At the DFT-r2SCAN level, Sr3CaPtO6 [R-3c] shows a phonon cut-off frequency ν_max of 612 cm-1, a highest Γ-point LO phonon wavenumber of 612 cm-1, a mean phonon frequency of 294 cm-1, a Debye temperature from the mean phonon frequency of 565 K, a max. phononic bandgap width of 15 cm-1 and an energy of zero-point lattice vibrations of 54.8 meV per atom. At the r2SCAN+rVV10 level, In₂ZnSeS₃ [P1] shows a phonon cut-off frequency ν_max of 347 cm-1, a highest Γ-point LO phonon wavenumber of 347 cm-1, a mean phonon frequency of 186 cm-1, a Debye temperature from the mean phonon frequency of 358 K, a max. phononic bandgap width of 38 cm-1 and an energy of zero-point lattice vibrations of 34.7 meV per atom. At the r2SCAN+U level, NiMg₃O₄ [Pm3̄m] shows a phonon cut-off frequency ν_max of 660 cm-1, a highest Γ-point LO phonon wavenumber of 659 cm-1, a mean phonon frequency of 381 cm-1, a Debye temperature from the mean phonon frequency of 731 K, a max. phononic bandgap width of 0 cm-1 and an energy of zero-point lattice vibrations of 70.9 meV per atom. At the DFT-r2SCAN level, AlCr₄B₆ [Cmmm] shows a phonon cut-off frequency ν_max of 959 cm-1, a mean phonon frequency of 489 cm-1, a Debye temperature from the mean phonon frequency of 938 K, a max. phononic bandgap width of 38 cm-1, an energy of zero-point lattice vibrations of 91.0 meV per atom and a heat capacity per unit mass at constant volume and 298 K of 0.590 J/(g K). According to DFT-r2SCAN, wurtzite-stannite CdCu₂GeSe₄ (remark: may be too low, without LO-TO splitting) has a phonon cut-off frequency ν_max of 278 cm-1. According to DFT-r2SCAN, Be₂MgN₂ [P3̄m1] has a phonon cut-off frequency ν_max of 981 cm-1, a highest Γ-point LO phonon wavenumber of 981 cm-1, a mean phonon frequency of 562 cm-1, a Debye temperature from the mean phonon frequency of 1079 K, a max. phononic bandgap width of 0 cm-1 and an energy of zero-point lattice vibrations of 104.6 meV per atom. According to DFT-r2SCAN, ZnCa₂AsN [P2₁/m] has a phonon cut-off frequency ν_max of 678 cm-1, a highest Γ-point LO phonon wavenumber of 678 cm-1, a mean phonon frequency of 220 cm-1, a Debye temperature from the mean phonon frequency of 423 K, a max. phononic bandgap width of 195 cm-1 and an energy of zero-point lattice vibrations of 41.0 meV per atom. According to DFT-r2SCAN, CdIn2GeN4 [I-42m] has a phonon cut-off frequency ν_max of 725 cm-1, a highest Γ-point LO phonon wavenumber of 713 cm-1, a mean phonon frequency of 357 cm-1, a Debye temperature from the mean phonon frequency of 685 K, a max. phononic bandgap width of 101 cm-1 and an energy of zero-point lattice vibrations of 66.4 meV per atom. According to DFT-r2SCAN, IrMgF₆ [P312] has a phonon cut-off frequency ν_max of 651 cm-1, a highest Γ-point LO phonon wavenumber of 651 cm-1, a mean phonon frequency of 303 cm-1, a Debye temperature from the mean phonon frequency of 581 K, a max. phononic bandgap width of 33 cm-1 and an energy of zero-point lattice vibrations of 56.3 meV per atom. According to DFT-r2SCAN, BaSn2O3 [Cmcm] has a phonon cut-off frequency ν_max of 679 cm-1, a highest Γ-point LO phonon wavenumber of 679 cm-1, a mean phonon frequency of 239 cm-1, a Debye temperature from the mean phonon frequency of 458 K, a max. phononic bandgap width of 31 cm-1 and an energy of zero-point lattice vibrations of 44.4 meV per atom. At the r2SCAN+rVV10 level, PrK₂Br₅ [Pnma] shows a phonon cut-off frequency ν_max of 191 cm-1, a highest Γ-point LO phonon wavenumber of 191 cm-1, a mean phonon frequency of 100 cm-1, a Debye temperature from the mean phonon frequency of 193 K, a max. phononic bandgap width of 0 cm-1 and an energy of zero-point lattice vibrations of 18.7 meV per atom. According to DFT-r2SCAN, In₃TlNa₄O₈ [R3̄m] has a phonon cut-off frequency ν_max of 530 cm-1, a highest Γ-point LO phonon wavenumber of 530 cm-1, a mean phonon frequency of 281 cm-1, a Debye temperature from the mean phonon frequency of 539 K, a max. phononic bandgap width of 0 cm-1 and an energy of zero-point lattice vibrations of 52.3 meV per atom. According to DFT-r2SCAN, Ba3CrO6 [Cmc21] has a phonon cut-off frequency ν_max of 932 cm-1, a highest Γ-point LO phonon wavenumber of 931 cm-1, a mean phonon frequency of 298 cm-1, a Debye temperature from the mean phonon frequency of 571 K, a max. phononic bandgap width of 384 cm-1 and an energy of zero-point lattice vibrations of 55.4 meV per atom. At the DFT-r2SCAN level, MnCa₂As₂ [Cmc2₁] shows a phonon cut-off frequency ν_max of 264 cm-1, a highest Γ-point LO phonon wavenumber of 264 cm-1, a mean phonon frequency of 159 cm-1, a Debye temperature from the mean phonon frequency of 304 K, a max. phononic bandgap width of 0 cm-1 and an energy of zero-point lattice vibrations of 29.5 meV per atom. At the r2SCAN+U level, MnMgSi₂O₆ [C2/c] shows a phonon cut-off frequency ν_max of 1140 cm-1, a highest Γ-point LO phonon wavenumber of 1123 cm-1, a mean phonon frequency of 472 cm-1, a Debye temperature from the mean phonon frequency of 905 K, a max. phononic bandgap width of 128 cm-1 and an energy of zero-point lattice vibrations of 87.7 meV per atom. According to DFT-r2SCAN, chalcopyrite GaAlAs2 [I-42d] has a phonon cut-off frequency ν_max of 377 cm-1, a highest Γ-point LO phonon wavenumber of 377 cm-1, a mean phonon frequency of 211 cm-1, a Debye temperature from the mean phonon frequency of 405 K, a max. phononic bandgap width of 71 cm-1 and an energy of zero-point lattice vibrations of 39.2 meV per atom. At the DFT-r2SCAN level, MgCuP₄O₁₂ [C2/c] shows a phonon cut-off frequency ν_max of 1373 cm-1, a highest Γ-point LO phonon wavenumber of 1368 cm-1, a mean phonon frequency of 528 cm-1, a Debye temperature from the mean phonon frequency of 1012 K, a max. phononic bandgap width of 113 cm-1 and an energy of zero-point lattice vibrations of 98.1 meV per atom. According to DFT-r2SCAN, FeSe₂ [Pa3̄] has a phonon cut-off frequency ν_max of 339 cm-1, a highest Γ-point LO phonon wavenumber of 339 cm-1, a mean phonon frequency of 219 cm-1, a Debye temperature from the mean phonon frequency of 420 K, a max. phononic bandgap width of 0 cm-1 and an energy of zero-point lattice vibrations of 40.7 meV per atom. Experimentally, FeSe2 (Pnnm) has a Debye temperature of 366 K (calorimetric). According to DFT-r2SCAN, SnZnCa [P6₃mc] has a phonon cut-off frequency ν_max of 224 cm-1, a mean phonon frequency of 136 cm-1, a Debye temperature from the mean phonon frequency of 262 K, a max. phononic bandgap width of 0 cm-1, an energy of zero-point lattice vibrations of 25.4 meV per atom and a heat capacity per unit mass at constant volume and 298 K of 0.321 J/(g K). According to DFT-r2SCAN, ScCu₂F₈ [C2/m] (remark: has imaginary modes; may be too low, without LO-TO splitting) has a phonon cut-off frequency ν_max of 635 cm-1. According to r2SCAN+U+rVV10, Mn₄SiO₇TeBr₂ [P2₁/m] has a phonon cut-off frequency ν_max of 965 cm-1, a highest Γ-point LO phonon wavenumber of 965 cm-1, a mean phonon frequency of 322 cm-1, a Debye temperature from the mean phonon frequency of 617 K, a max. phononic bandgap width of 106 cm-1 and an energy of zero-point lattice vibrations of 59.8 meV per atom. At the r2SCAN+rVV10 level, ordered Hg₀.₅Cd₀.₅Te [Cm] shows a phonon cut-off frequency ν_max of 157 cm-1, a highest Γ-point LO phonon wavenumber of 157 cm-1, a mean phonon frequency of 92 cm-1, a Debye temperature from the mean phonon frequency of 176 K, a max. phononic bandgap width of 12 cm-1 and an energy of zero-point lattice vibrations of 17.1 meV per atom. According to DFT-r2SCAN, ErBO₃ [C2/c] has a phonon cut-off frequency ν_max of 1220 cm-1, a mean phonon frequency of 510 cm-1, a Debye temperature from the mean phonon frequency of 979 K, a max. phononic bandgap width of 49 cm-1, an energy of zero-point lattice vibrations of 94.9 meV per atom and a heat capacity per unit mass at constant volume and 298 K of 0.345 J/(g K). At the r2SCAN+rVV10 level, SiAsTe₃ [R3̄] shows a phonon cut-off frequency ν_max of 511 cm-1, a mean phonon frequency of 145 cm-1, a Debye temperature from the mean phonon frequency of 278 K, a max. phononic bandgap width of 153 cm-1, an energy of zero-point lattice vibrations of 26.9 meV per atom and a heat capacity per unit mass at constant volume and 298 K of 0.242 J/(g K).